Within LDA, hexagonal Ti3Te (#194) is found to have an average volume per atom of 16.6 Å3/atom. monoclinic Ga3Ca2Sr2 (#12) was studied in r²SCAN, where its plasma frequency equals 3.45 eV, its v_F,rms equals 4.81 ×10⁵ m/s, its ρ·λ equals 22.6 ×10⁻¹⁶ Ω m², its ħω_p,min equals 2.09 eV, its largest principal plasma frequency equals 4.66 eV and its resistivity × MFP along the best axis equals 14.2 ×10⁻¹⁶ Ω m². monoclinic TlNaKCl3 (#11) was studied in r2SCAN+rVV10, where its number of electrons in occupied 3p states per K atom equals 6.0, its potassium 3p band centre (filled states only, valence band top at zero) equals -11.77 eV, its number of electrons in occupied 6s states per Tl atom equals 1.9, its thallium 6s band centre (filled states only, valence band top at zero) equals -3.01 eV, its number of electrons in occupied 6p states per Tl atom equals 0.8 and its number of electrons in occupied 3p states per Cl atom equals 5.7. a (010)-oriented orthorhombic BeMgO2 surface (#33) (O-terminated, with MgBe beneath, from the bulk band edges) was studied in HSE06, where its surface electron affinity χ equals 0.54 eV. Within GGA-PBEsol, tetragonal ordered In0.4Ga0.6P (#119) (lattice parameters set to In2Ga3As5 values) is found to have a calculated band-gap energy of 0.34 eV. In the lab, In0.4Ga0.6P (alloy, F-43m) shows an optical gap of 1.85 eV (continuous film 3-3.5 nm thick on GaP(111), made by In ion implantation and annealing, optical absorption edge extrapolation). Within r²SCAN, trigonal VAuLi2O2 (#164) is found to have an orbital-resolved DOS at E_F for Au 5d (eV⁻¹ per Au atom) of 0.081, an orbital-resolved DOS at E_F for V 3d (eV⁻¹ per V atom) of 1.25 and an orbital-resolved DOS at E_F for O 2p (eV⁻¹ per O atom) of 0.12. tetragonal Pd9MnSc2 (#123) was studied in r²SCAN, where its bulk modulus K equals 159 GPa. orthorhombic RuAsP (#31) was studied in r²SCAN, where its shear modulus equals 133 GPa, its elastic modulus (E) equals 321 GPa, its negative ratio of transverse to axial strain equals 0.20, its theoretical density equals 7.30 g/cm^3, its bulk modulus of elasticity equals 177 GPa and its universal anisotropy index (5G_V/G_R + K_V/K_R − 6) equals 0.45. Experiment gives RuAsP (loellingite, Pnnm) a density of 7.41 g/cm³ (298 K). cubic SnNi4Zr (#216) was studied in r²SCAN, where its number of electrons in occupied 4d states per Zr atom equals 3.2, its DOS-weighted average of E − E_F over occupied Zr 4d states equals -2.98 eV, its number of electrons in occupied 3d states per Ni atom equals 8.8, its DOS-weighted average of E − E_F over occupied Ni 3d states equals -2.05 eV, its number of electrons in occupied 5s states per Sn atom equals 1.4 and its DOS-weighted average of E − E_F over occupied Sn 5s states equals -8.69 eV. Within r²SCAN, CsKSeF6 (P312) is found to have a cell length a of 6.323 angstrom, a lattice parameter c of 5.876 angstrom, a theoretical density of 2.979 g/cm^3 and an average nearest-neighbor distance ⟨d_NN⟩ of 2.145 angstrom. orthorhombic Al4As2O9 (#55) (for T = 300 K) was studied in r²SCAN, where its median mean free path of heat carriers equals 110 nm, its median group velocity of heat-carrying phonons equals 4.0 km s⁻¹ and its median τ of heat-carrying phonons equals 24 ps. tetragonal Cu3PdMg4 (#123) was studied in HSE06 (remark: without LO-TO splitting), where its highest optical phonon frequency at Γ equals 278 cm^-1. Within r²SCAN, Ca and Ir on each other's sites in CaIrO4 (P21) (charge: 0) is found to have a swap energy ΔE_swap for two nearby atoms of 3.56 eV. Within r²SCAN, tetragonal Cu2ScSi2 (#139) is found to have an abs(C_Q) for Cu of 3.72 MHz, a highest NQR transition frequency for Cu of 1.86 MHz, an electric field gradient V_zz at Si of 0.28 ×10²¹ V/m² and a quadrupole asymmetry parameter for silicon of 0.00. Within r²SCAN, cubic Rh3V (#221) is found to have a r2SCAN electron-phonon resistivity at room temperature in the lowest-resistivity direction, including any SOC correction of 10.46 micro-ohm cm. The (011) surface of LiTaO3 (Pnma) (ending in half a plane of O over half a plane of Li, half a plane of O and TaO, from the bulk band edges) was studied in r²SCAN, where its surface electron affinity χ equals 4.73 eV. Within r2SCAN+rVV10, CsErTa6Br18 (P-31c) (remark: 4f levels left out) is found to have an energy above the ground-state hull of 0.0 meV per atom, a theoretical density of 6.41 g/cm^3 and a formation energy E_f calculated with spin–orbit coupling (SOC) of -1.293 eV atom⁻¹. C8H5CuN2O2 (P21/c) was studied in r2SCAN+rVV10, where its basal spacing of the crystal equals 6.82 angstrom and its shortest interlayer contact distance d_min equals 2.09 angstrom. Within r²SCAN, monoclinic ScAgSrS3 (#11) is found to have an rms atomic displacement of silver per Cartesian direction at 298 K of 0.154 angstrom, an rms atomic displacement of strontium per Cartesian direction at 298 K of 0.109 angstrom, an rms atomic displacement of scandium per Cartesian direction at 298 K of 0.092 angstrom and an rms atomic displacement of sulfur per Cartesian direction at 298 K of 0.100 angstrom. cubic AlHo3C (#221) was studied in HSE06, where its intrinsic Seebeck coefficient at room temperature with DOS scattering equals 11 μV/K, its intrinsic Seebeck coefficient at 600 K with DOS scattering equals 4 μV/K and its intrinsic Seebeck coefficient at 900 K with DOS scattering equals -9 μV/K. Within GGA-PBEsol, orthorhombic Al3CoRu2 (#65) (remark: without LO-TO splitting) is found to have a highest optical phonon frequency at Γ of 386 cm^-1. Within r²SCAN, orthorhombic Cd2AgTlF8 (#47) is found to have a resistivity–mean free path product along the worst axis of 368 ×10⁻¹⁶ Ω m². Within rMS-RPBEl, substitutional Br on the S site in hexagonal Zr3N2S (#194) (1 out of 6) is found to have a density of states within about 0.4 eV of the Fermi energy of 0.295 states/eV per atom. Within r2SCAN+rVV10 with HSE06 band edges, F on Te's site in tetradymite-type Sb2Te2Se (R-3m) (in the growth that favours it most) (remark: further charges may be stable) is found to have a formation energy with the Fermi level at midgap of 1.06 eV.